Hf2Co2Cu (space group Immm) was studied in r2SCAN, where its net magnetization equals 0.00 μB per atom. Within r2SCAN, Sr2InAsO6 (space group P21/c, monoclinic) is found to have a net magnetization of 0.00 μB per atom. Within r2SCAN, Cu3SiO4 (space group I-42m) is found to have a net magnetization of 0.12 μB per atom. Within r2SCAN, Sr2LaNpO6 (space group P21/c, monoclinic) is found to have a net magnetization of 0.00 μB per atom. TaWCo6 (space group P-6m2, hexagonal) was studied in r2SCAN, where its net magnetization equals 0.00 μB per atom. Within r2SCAN+U, MnNpF6 (space group Fm-3m, cubic) is found to have a net magnetization of 1.00 μB per atom. CuF3 (space group C2/m, monoclinic) (-2.4% (001) biaxial strain, out-of-plane dimension fixed) was studied in HSE06+D3(BJ), where its net magnetization equals 0.50 μB per atom. RaCo(SO4)2 (space group P-1, triclinic) was studied in r2SCAN+U, where its net magnetization equals 0.00 μB per atom. Within r2SCAN+U, Ba4Ta3VO12 (space group Im-3m, cubic) is found to have a net magnetization of 0.10 μB per atom. Yb3BiRu4O14 (space group R-3m) was studied in r2SCAN, where its net magnetization equals 0.03 μB per atom. Within r2SCAN, HfCrSn2 (space group Immm) (remark: the magnetic order is undecided) is found to have a net magnetization of 0.29 μB per atom. Nb2VC2 (space group R-3m, rhombohedral) was studied in r2SCAN, where its net magnetization equals 0.00 μB per atom.